{"compound": "KSr2F6", "space_group": "Immm", "method": "r2SCAN meta-GGA", "ΔE to VB top of opposite spin [eV]": 0.00}